{"formula": "trigonal BaCdO2", "sg": "P3_121", "xc": "DFT (r2SCAN)", "conventional cell volume (Z = 3) [Å³]": 235.2}
{"formula": "orthorhombic SrPd2H3", "sg": "Immm", "xc": "DFT (r2SCAN)", "conventional cell volume [Å³]": 142.2, "number of atoms in the cell": 12, "volume per atom [Å³]": 11.85}
{"formula": "orthorhombic Hf2Co2SiGe3", "sg": "Amm2", "xc": "hybrid DFT (HSE06)", "conventional cell volume [Å³]": 243.8, "number of formula units Z": 2}
{"formula": "monoclinic Na2CeAcS4", "sg": "P2/m", "xc": "r²SCAN+rVV10", "conventional cell volume [Å³]": 205.8, "number of atoms in the cell": 8, "volume per atom [Å³]": 25.73}
{"formula": "LuTaO4", "sg": "P-421m", "xc": "DFT (PBEsol)", "conventional cell volume [Å³]": 152.3, "number of atoms in the cell": 12}
{"formula": "orthorhombic CaCu", "sg": "Cmcm", "xc": "vdW-DF-cx", "conventional cell volume [Å³]": 183.5, "number of atoms in the cell": 8}
{"formula": "omega-titanium", "xc": "GFN1-xTB (tight binding)", "conventional cell volume (3 atoms) [Å³]": 54.79}
{"formula": "orthorhombic V4O9(OH)", "sg": "Aem2", "xc": "r²SCAN+U", "conventional cell volume [Å³]": 737.4, "number of atoms in the cell": 60}
{"formula": "Na3SbO4", "sg": "P2/c", "xc": "DFT (r2SCAN)", "conventional cell volume (16 atoms) [Å³]": 193.9}
{"formula": "monoclinic CuCd(SeO3)2", "sg": "P2_1/c", "xc": "LAK", "conventional cell volume (40 atoms) [Å³]": 589.2}
{"formula": "rhombohedral AsSb3STe5", "sg": "R3m", "xc": "MACE-MPA-0+D3(BJ) (machine-learned potential)", "conventional cell volume (hexagonal axes, 30 atoms) [Å³]": 861.2}
{"formula": "rhombohedral Sb2S2Se", "sg": "R-3m", "xc": "r²SCAN+D3(BJ)", "conventional cell volume (hexagonal axes, Z = 3) [Å³]": 377.9}